{"formula": "Cs2Te·3H2O", "sg": "P3m1, No. 156", "xc": "r2SCAN", "unit cell volume (12 atoms) [Å³]": 230.3}
{"formula": "EuPt3In2", "sg": "P6/mmm", "xc": "PBE", "unit cell volume (Z = 1) [Å³]": 126.8}
{"formula": "Mg2LaZnAs3", "sg": "P63/mmc", "xc": "PBEsol", "conventional cell volume [Å³]": 339.5, "number of atoms in the cell": 14}
{"formula": "CdK2Cs2Sb2", "sg": "R-3m, No. 166", "xc": "r²SCAN+rVV10", "volume of the conventional unit cell (hexagonal axes) [Å³]": 1039, "number of formula units Z": 3, "volume per atom [Å³]": 49.47}
{"formula": "MnCd4S4Se", "sg": "I-4, No. 82", "xc": "r2SCAN", "volume of the conventional unit cell (20 atoms) [Å³]": 504.7}
{"formula": "Cd2SSe", "sg": "P3m1", "xc": "PET-OMat-S+D3(BJ) (machine-learned potential)", "volume of the unit cell [Å³]": 322.9, "number of formula units Z": 3}
{"formula": "Nb3NaSe6", "sg": "P-62m, No. 189", "xc": "r2SCAN", "cell volume (10 atoms) [Å³]": 246.8}
{"formula": "VMoSi2", "sg": "Cmmm, No. 65", "xc": "PBE", "volume of the conventional unit cell (Z = 2) [Å³]": 110.8, "volume per atom [Å³]": 13.85}
{"formula": "antifluorite Mg2Ge", "sg": "Fm-3m, No. 225", "xc": "r2SCAN", "conventional cell volume (Z = 4) [Å³]": 256.6, "volume per atom [Å³]": 21.38}
{"formula": "Cd3BiSb", "sg": "Cmme", "xc": "PBE", "unit cell volume [Å³]": 668.7, "number of formula units Z": 4, "volume per atom [Å³]": 33.43}
{"formula": "Zr4SiN3", "sg": "P2/m", "xc": "AM05", "unit cell volume (Z = 1) [Å³]": 110.1}
{"formula": "lonsdaleite (C)", "xc": "PBEsol", "unit-cell volume [Å³]": 22.50, "number of atoms in the cell": 4}
{"formula": "B20 CoSi", "sg": "P213, No. 198", "xc": "LDA", "volume of the conventional unit cell [Å³]": 82.15, "number of formula units Z": 4, "volume per atom [Å³]": 10.27}
{"formula": "Ni2B", "sg": "I4/mmm, No. 139", "xc": "r2SCAN", "volume of the conventional unit cell (6 atoms) [Å³]": 55.86, "volume per atom [Å³]": 9.310}
{"formula": "PtMn", "sg": "Pm-3m, No. 221", "xc": "PBE", "remark": "not the ground state", "unit cell volume (2 atoms) [Å³]": 30.53}
{"formula": "Ga2AsCl", "sg": "Pmn21, No. 31", "xc": "LDA", "conventional cell volume (8 atoms) [Å³]": 162.9, "volume per atom [Å³]": 20.36}